At the r2SCAN level, the (131) surface plane of FeSiB [Cmcm] (remark: on (131), N next to Si, H to Fe) shows a ΔE‡_diss from NH$_3$(g) (r²SCAN) of 0.10 eV, a kinetic barrier to dissociation of surface-bound NH$_3$ with the r2SCAN meta-GGA of 0.90 eV and a r2SCAN transition-state energy for NH$_3$ dissociation of 0.095 eV.